Calculated properties

When B in place of Si at the interface of NiSi2(111) on Si(111), type A (1.95×10¹⁴ per cm²) is calculated with r2SCAN (remark: a lone dopant may differ; an idealized interface; this method failed its lab check), the ΔE (substituting for Si in bulk NiSi<sub>2</sub>, relative to the main interface site) is 0.69 eV.
We ran r2SCAN on substitutional As on the Ge/Si site at the CoSi<sub>2</sub>(001)/Si<sub>0.5</sub>Ge<sub>0.5</sub>(001) interface (1.62×10¹⁴ per cm²) (remark: a nearly equal site gives another shift; the contact is strongly strained; an idealized interface; this method failed its lab check) and found that its ΔE vs. main interface site (Si site, CoSi<sub>2</sub> atomic layer 1) is 0.00 eV and its ΔE (substituting for Si in bulk CoSi<sub>2</sub>, relative to the main interface site) is 0.71 eV.
We ran HSE06 on Mo(110)/4H-SiC(0001) contact with H on an interstitial site at the interface (1.22×10¹⁴ per cm²) (remark: the contact is strongly strained; a lone dopant may differ; an idealized interface; the same calculation in r2SCAN failed its lab check on Si and Ge) and found that its ΔE of the interstitial in bulk 4H-SiC, referenced to the main interface site is 2.96 eV, its energy of an interstitial at the interface relative to the main interface site is 0.00 eV and its energy of the interstitial configuration in the interior of molybdenum, measured from the primary interface site is 0.90 eV.
We ran r2SCAN on F as an interstitial at the interface of GeO2 on Ge(001) (1.55×10¹⁴ per cm²) (remark: a nearly equal site gives another shift; energies inside the insulator are largely the cost of charging the slab; a lone dopant may differ; an idealized interface; this method failed its lab check) and found that its energy of the interstitial configuration in the interior of germanium, measured from the primary interface site is 0.94 eV, its energy of an interstitial at the interface relative to the main interface site is 0.00 eV, its ΔE (substituting for O in bulk GeO<sub>2</sub>, relative to the main interface site) is 1.23 eV and its interstitial energy in the GeO<sub>2</sub> interior with respect to the main interface site is 1.78 eV.